Calculated properties

(H3O)2ZrF6 (C2/c), holes by HSE06 + SOC (remark: The holes are so heavy that they may hop rather than move in bands, which the calculation assumes) -> Seebeck coefficient α for a doping density of 1e+18/cm³ at 300 K 842 uV/K, Seebeck coefficient α for a doping density of 1e+19/cm³ at 300 K 644 uV/K, Seebeck coefficient α for a doping density of 1e+20/cm³ at 300 K 445 uV/K, Seebeck coefficient α for a doping density of 1e+21/cm³ at 300 K 246 uV/K
YAuTe2 (Amm2), holes by r2SCAN + SOC (remark: The undoped crystal's own electrons and holes change the coefficient by 10 μV/K or more up to 10²¹ per cm³ at 300 K, up to 10²¹ at 600 K and up to 10²¹ at 900 K, and the second set's often at heavier doping and lower temperature too. Those values, of which some even have their sign reversed, hang on the overlap, and on giving electrons and holes the same relaxation time. r2SCAN can close a real gap. HSE06 gives these bands no gap) -> Seebeck coefficient α for a doping density of 1e+18/cm³ at 300 K -1 uV/K, Seebeck coefficient α for a doping density of 1e+19/cm³ at 300 K -1 uV/K, Seebeck coefficient α for a doping density of 1e+20/cm³ at 300 K -1 uV/K, Seebeck coefficient α for a doping density of 1e+21/cm³ at 300 K -2 uV/K